{"formula": "Pd4Sn3", "sg": "I4/mmm", "xc": "r²SCAN", "volume-normalized absorption cross section of a small nanosphere in water (400–700 nm) [μm²/μm³]": 22, "volume-normalized absorption cross section of a small nanosphere in water (700–1350 nm) [μm²/μm³]": 3.7}
{"formula": "Fe₂GeO₅", "sg": "No. 63", "xc": "r²SCAN", "heat of formation [eV/atom]": -1.63}
{"formula": "CsRb₂Hg₂Br₇", "sg": "No. 139", "xc": "r2SCAN+rVV10", "cell volume per atom [A^3/atom]": 35.5}
{"formula": "ordered Cd₀.₅Zn₀.₅P₂", "sg": "No. 76", "xc": "r²SCAN", "heat of formation [eV/atom]": -0.25}
{"formula": "NaAm3Ti2Sb2O14", "sg": "C2/m", "xc": "HSE06", "calculated bandgap energy [eV]": 2.17}
{"formula": "NiSeO4", "sg": "Cmcm", "case": "(001) surface, ending in half a plane of Ni over O, from the bulk band edges", "xc": "HSE06", "surface ionisation energy [eV]": 7.76}
{"formula": "marcasite chromium diantimonide", "case": "Cr 2p level, reference: chromium, in space group 229", "xc": "r²SCAN", "binding energy relative to the Fermi level [eV]": 573.18, "BE shift [eV]": -1.08, "initial-state term of the binding energy shift ΔEB [eV]": -1.42, "final-state contribution to the core-level shift [eV]": 0.34}
{"formula": "C₁₃H₁₀ClNO", "sg": "No. 2", "xc": "r2SCAN+rVV10", "zz component of the O electric-field-gradient tensor in its principal axis system [×10²¹ V/m²]": -15.3, "asymmetry parameter of the electric field gradient at O": 0.26, "O quadrupolar coupling constant CQ (absolute value) [MHz]": 9.45, "highest ν_NQR(O) [MHz]": 2.80, "zz component of the N electric-field-gradient tensor in its principal axis system [×10²¹ V/m²]": -7.30, "asymmetry parameter of the electric field gradient at N": 0.24}
{"formula": "Cs₂Pb₂O₃", "sg": "No. 199", "xc": "HSE06", "calculated bandgap energy [eV]": 2.46}
{"formula": "K2PO3F", "sg": "Pnma", "case": "(001) surface, ending in K over 2 O", "xc": "r²SCAN", "outward displacement of the outermost K atoms relative to the slab centre [Å]": -0.12}
{"formula": "Pb₂UO₂(PO₄)₂", "sg": "No. 2", "xc": "r²SCAN", "remark": "without LO-TO splitting", "highest phonon wavenumber at q = 0 (without LO–TO splitting) [cm^-1]": 1077}
{"formula": "SrAu2(SO4)4", "sg": "C2/c", "xc": "r²SCAN", "static dielectric constant κ": 5.6}
{"formula": "C15 CaPd₂", "xc": "r²SCAN", "Im ε_inter at ħω = 3 eV": 10, "Im ε_inter at ħω = 5 eV": 4.5}
{"formula": "Sc2ZrIr2", "sg": "P-3m1", "xc": "r²SCAN", "reflectance at 450 nm [%]": 50, "reflectance at 550 nm [%]": 53, "reflectance at 633 nm [%]": 52, "reflectance at 650 nm [%]": 51}
{"formula": "BaCu₄SbAs₂", "sg": "No. 123", "xc": "r²SCAN", "zz component of the Ba electric-field-gradient tensor in its principal axis system [×10²¹ V/m²]": -1.96, "asymmetry parameter of the electric field gradient at Ba": 0.00, "Ba quadrupolar coupling constant CQ (absolute value) [MHz]": 11.2, "highest ν_NQR(Ba) [MHz]": 5.59, "zz component of the Cu electric-field-gradient tensor in its principal axis system [×10²¹ V/m²]": -3.34, "asymmetry parameter of the electric field gradient at Cu": 0.25}
{"formula": "Ti₂Nb₂C₃", "sg": "No. 12", "xc": "r²SCAN", "average distance from Nb to its 4 nearest neighbors [Å]": 2.173}
{"formula": "MnAgAu₄Al₂", "sg": "No. 166", "xc": "r²SCAN", "zz component of the Al electric-field-gradient tensor in its principal axis system [×10²¹ V/m²]": 0.06, "asymmetry parameter of the electric field gradient at Al": 0.00, "Al quadrupolar coupling constant CQ (absolute value) [MHz]": 0.209, "highest ν_NQR(Al) [MHz]": 0.063}
{"formula": "SmFe₂Al", "sg": "No. 51", "xc": "r²SCAN", "heat of formation [eV/atom]": -0.21}
{"formula": "La₂Rh₃PdSn₂", "sg": "No. 156", "xc": "r²SCAN", "4d orbital population per Pd atom (occupied states)": 9.3, "band center ε_4d − EF of occupied Pd states [eV]": -3.26, "5s orbital population per Sn atom (occupied states)": 1.3, "band center ε_5s − EF of occupied Sn states [eV]": -8.08, "5p orbital population per Sn atom (occupied states)": 2.6, "band center ε_5p − EF of occupied Sn states [eV]": -3.18}
{"formula": "hexagonal zinc indium sulfide", "sg": "No. 164", "case": "(0001) face, outermost layer S, subsurface In, from the bulk band edges", "xc": "r2SCAN+rVV10", "surface ionisation energy [eV]": 4.94}
{"formula": "half-Heusler LiGaSi", "xc": "r2SCAN+SOC", "remark": "The undoped crystal's own electrons and holes change the coefficient by 10 μV/K or more up to 10¹⁹ per cm³ at 600 K and up to 10²⁰ at 900 K, and the second set's often at heavier doping and lower temperature too. Those values hang on the gap, and on giving electrons and holes the same relaxation time. r2SCAN usually makes a gap too narrow. HSE06 gives these bands a gap of 0.54 eV", "thermoelectric power of the undoped crystal at 300 K with density-of-states scattering [uV/K]": 260, "thermoelectric power of the undoped crystal at 600 K with density-of-states scattering [uV/K]": 150, "thermoelectric power of the undoped crystal at 900 K with density-of-states scattering [uV/K]": 127}
{"formula": "Y₂ScPdGa₃Ge₂", "sg": "No. 38", "xc": "r²SCAN", "4d orbital population per Y atom (occupied states)": 2.2, "band center ε_4d − EF of occupied Y states [eV]": -2.84, "3d orbital population per Sc atom (occupied states)": 1.8, "band center ε_3d − EF of occupied Sc states [eV]": -2.20, "4d orbital population per Pd atom (occupied states)": 9.2, "band center ε_4d − EF of occupied Pd states [eV]": -4.08}
{"formula": "ordered BaPd₃Sb₀.₅As₀.₅", "sg": "No. 166", "case": "Sb-121 Moessbauer spectrometry", "xc": "r²SCAN", "antimony isomer shift referenced to InSb [mm/s]": 2.76, "antimony nuclear quadrupole coupling e²Qq [mm/s]": 4.03, "zz component of the Sb electric-field-gradient tensor in its principal axis system [×10²¹ V/m²]": -9.19, "asymmetry parameter of the electric field gradient at Sb": 0.00}
{"formula": "R-3m Ge4As2Te7(0001) on R-3m Bi2Te2S(0001)", "xc": "r2SCAN+rVV10 with HSE06 band edges", "band offset VBM(Ge₄As₂Te₇) − VBM(Bi₂Te₂S) [eV]": 0.735}